First-principles data

[HSE06] ordered Ta1.5Nb0.5Ru [No. 12]: density of states within about 0.4 eV of the Fermi level = 0.598 states/eV per atom
[BEEF-vdW] CrMo8W2 [No. 12]: density of states within about 0.4 eV of the Fermi level = 0.678 states/eV per atom
[PBEsol] B4CoCr6Fe [No. 38], +1.6% biaxial strain in the (001) plane, other dimensions held: density of states within about 0.4 eV of the Fermi level = 0.793 states/eV per atom, energy relative to the unstrained cell = 10.13 meV/atom, mean in-plane stress, positive in tension = 11.16 GPa
[HSE03] NbW2MoTe8 [P3m1], neutral Mo-on-W antisite (site 1 of 2), 36-atom cell: density of states within about 0.4 eV of the Fermi level = 0.265 states/eV per atom
[HSEsol+SOC] AuCu2Pd6Sn3 [No. 47], -0.75% biaxial strain in the (010) plane: density of states within about 0.4 eV of the Fermi level = 0.358 states/eV per atom
[LDA] Au3SnSr2Zn4 [No. 115]: density of states within about 0.4 eV of the Fermi level = 0.436 states/eV per atom
[LDA] L12 Rh3V: density of states within about 0.4 eV of the Fermi level = 0.765 states/eV per atom
[BEEF-vdW] NbPt2 [No. 71], Sb_Nb, 1 in 9: density of states within about 0.4 eV of the Fermi level = 0.601 states/eV per atom
[PBEsol] GeIrSr2 [No. 160], Ni_Ir, 14.3% Ni: density of states within about 0.4 eV of the Fermi level = 0.815 states/eV per atom
[PBEsol] Al3Ir2La [No. 63], Al_i^×, 24-atom cell: density of states within about 0.4 eV of the Fermi level = 0.428 states/eV per atom
[PBEsol] Co2Fe2Ga2IrNi [No. 115]: density of states within about 0.4 eV of the Fermi level = 0.691 states/eV per atom, spin polarisation near the Fermi level = -43.03 %, largest spin moment on one atom = 2.802 μB
[WC] RhRu2Sc3 [No. 164]: density of states within about 0.4 eV of the Fermi level = 0.616 states/eV per atom
[SG4] In2LaPd9 [No. 123], Vac_Pd^× (site 2 of 4), 24-atom cell: density of states within about 0.4 eV of the Fermi level = 0.619 states/eV per atom
[TASK] CZn [No. 194], Ni_Zn, 6.25% Ni: density of states within about 0.4 eV of the Fermi level = 0.153 states/eV per atom
[HISS] ThSi2-type YSi2 [I41/amd], Ag substituting for Y, 1 in 18: density of states within about 0.4 eV of the Fermi level = 0.344 states/eV per atom
[r2SCAN] In2PSb [P-3m1]: density of states within about 0.4 eV of the Fermi level = 0.402 states/eV per atom